Formula, Symmetry, Theory, Result
BaAl2SiSe6, #1, DFT-PBEsol, unit cell volume (10 atoms) 257.4 Å³; volume per atom 25.74 Å³
TiRh2Ga, #139, mBEEF, volume of the unit cell 111.2 Å³; number of atoms in the cell 8; volume per atom 13.91 Å³
monoclinic N2O4, P21/c, r2SCAN+D4, unit cell volume 152.4 Å³; number of formula units Z 2; volume per atom 12.70 Å³
Li2O, #225, DFT (LDA), unit cell volume 92.39 Å³; number of formula units Z 4
MgTi4Ag2Zn, #166, vdW-DF2, "conventional cell volume (hexagonal axes, 24 atoms) 444.9 Å³; volume per atom 18.54 Å³"
NaLi3Sb2Nb2O12, R3, MACE-MPA-0 (machine-learned potential), unit cell volume (hexagonal axes) 675.9 Å³; number of atoms in the cell 60
Li3ZnSc8Ni4, #139, GAM, cell volume V (Z = 2) 588.9 Å³
MoW3S8, Pmm2, GFN1-xTB (tight binding), volume of the unit cell 205.9 Å³; number of atoms in the cell 12; volume per atom 17.16 Å³
Ca2YbSbO6, #7, DFT-r2SCAN, unit cell volume (20 atoms) 259.0 Å³; volume per atom 12.95 Å³
LaTeS, #64, DFT-r2SCAN, unit cell volume (Z = 8) 733.4 Å³
La2ZnVO6, #123, DFT-PBEsol, unit cell volume 116.9 Å³; number of formula units Z 1
CaRh3Zn2, #191, DFT-r2SCAN, unit cell volume 100.7 Å³; number of atoms in the cell 6
cubic PbHfO3, #221, MACE-MPA-0 (machine-learned potential), unit cell volume (5 atoms) 71.89 Å³; volume per atom 14.38 Å³
NbMoSi4, C2/m, DFT-r2SCAN, unit-cell volume (Z = 2) 167.9 Å³
LiPd, #187, DFT-r2SCAN, unit cell volume (2 atoms) 27.72 Å³
KBa3Ir2NbO12, #160, DFT-r2SCAN, "unit cell volume (hexagonal axes, 57 atoms) 779.8 Å³"
SnCd3Se4, P2/c, DFT-r2SCAN, unit cell volume 384.8 Å³; number of formula units Z 2
In2SnGeTe4, P2/m, DFT (LDA), unit cell volume 225.7 Å³; number of atoms in the cell 8
C16H11ClO, #1, SevenNet-l3i5+D3(BJ) (machine-learned potential), cell volume V (29 atoms) 283.5 Å³
MoCl4, #13, r2SCAN+U+rVV10, conventional cell volume (10 atoms) 251.4 Å³; volume per atom 25.14 Å³
Mg3Ge2Se2, R-3m, r2SCAN+rVV10, unit cell volume (hexagonal axes) 488.5 Å³; number of atoms in the cell 21; volume per atom 23.26 Å³
AuBr, #63, r2SCAN+D4, unit cell volume (8 atoms) 233.6 Å³
AgInSiTe4, #82, DFT-r2SCAN, conventional cell volume (Z = 2) 454.9 Å³; volume per atom 32.49 Å³
K2Mo6Se3S3, #147, DFT-PBEsol, volume of the unit cell (28 atoms) 607.3 Å³
BaMnSbSe4, #62, DFT-r2SCAN, volume of the unit cell 811.7 Å³; number of atoms in the cell 28
FeIr3, #69, DFT-PBEsol, unit cell volume (Z = 4) 214.2 Å³
BaPtSn3, #107, DFT-r2SCAN, unit cell volume 271.3 Å³; number of formula units Z 2; volume per atom 27.13 Å³
TaPd, P4/mmm, DFT-PBEsol, volume of the unit cell (Z = 1) 31.53 Å³
BaAgGe, #129, HSEsol, unit cell volume 162.0 Å³; number of atoms in the cell 6; volume per atom 27.00 Å³
MgZnGa2Al2Te2Se6, #5, r2SCAN+rVV10, volume of the conventional unit cell (28 atoms) 728.6 Å³; volume per atom 26.02 Å³
beta-V2N, P-31m, N12, volume of the conventional unit cell 91.09 Å³; number of formula units Z 3
Sr2FeAuS4, #131, DFT-r2SCAN, cell volume V (Z = 2) 415.4 Å³